First-principles data

r2SCAN run on Sc2Ti3B2C4 (P63/mmc) finished: conventional cell volume = 233.4 Å³, number of atoms in the cell = 22
GFN1-xTB (tight binding) run on Ge₃Si₇ (Imm2, No. 44) finished: unit cell volume = 452.3 Å³, number of atoms in the cell = 20
r2SCAN run on Fe₈MoTi₃ (R3m, No. 160) finished: unit cell volume (hexagonal axes, Z = 3) = 474.5 Å³, volume per atom = 13.18 Å³
PET-OMat-S (machine-learned potential) run on sodium germanate (Cmc2₁, No. 36) finished: cell volume V = 346.1 Å³, number of formula units Z = 4, volume per atom = 14.42 Å³
PET-OMat-S (machine-learned potential) run on Cl₆FeLi (P1̄, No. 2) finished: unit cell volume = 179.8 Å³, number of atoms in the cell = 8, volume per atom = 22.48 Å³
r2SCAN run on rhombohedral sodium hexafluoroarsenate finished: unit cell volume (hexagonal axes, 24 atoms) = 326.4 Å³, volume per atom = 13.60 Å³
LDA run on AlO₆Pb₂V (Amm2, No. 38) finished: cell volume = 223.9 Å³, number of formula units Z = 2
EAM (force field) run on MoW₃ (Fm3̄m, No. 225) finished: volume of the conventional unit cell = 254.3 Å³, number of atoms in the cell = 16
r2SCAN run on Ag₂RhZn₅ (I4/mmm, No. 139) finished: cell volume (16 atoms) = 232.0 Å³
AM05 run on GeLi₄S₆Si (P1, No. 1) finished: conventional cell volume = 240.8 Å³, number of atoms in the cell = 12
PBEsol run on Ga3PNSb (P3m1) finished: unit cell volume (Z = 1) = 117.4 Å³, volume per atom = 19.57 Å³
PBEsol run on Be₂Cd₃S₄Te (I4̄m2, No. 119) finished: volume of the unit cell (Z = 2) = 431.6 Å³
r2SCAN run on SrRu2Si (Pnma) finished: unit cell volume (Z = 4) = 295.0 Å³
PBEsol run on LuO₂Sn (C2/m, No. 12) finished: conventional cell volume (8 atoms) = 131.3 Å³
PET-OMat-S (machine-learned potential) run on RbNaLi2Se2 (P4mm) finished: cell volume = 152.5 Å³, number of formula units Z = 1
LDA run on rock-salt niobium(IV) carbide finished: unit-cell volume (8 atoms) = 88.36 Å³, volume per atom = 11.04 Å³